## Ca5SeS4 (C2/m), interstitial Se
r2SCAN with HSE06 band edges results
(2+/1+) thermodynamic transition level above the valence band edge: 0.38 eV
(2+/1+) thermodynamic transition level below the conduction band edge: 2.85 eV
(1+/0) thermodynamic transition level below the conduction band edge: 2.77 eV